Compound; Symmetry; Method; Highest Γ phonon frequency (with NAC) [cm-1]
neodymium vanadate (NdVO4); No. 141; B3LYP; 953